First-principles data

Q: What does PBEsol+D3 give for iodine monobromide (Cmcm, No. 63) (remark: doubtful: it relaxed to a cell whose proportions differ from the given one's by over 8%)?
A: The unit-cell volume (8 atoms) is 253.2 Å³ and the volume per atom is 31.65 Å³.

Task: estimate the r2SCAN meta-GGA result for Si4Ge3C (P3m1).
Answer: volume of the unit cell 147.4 Å³ and number of formula units Z 1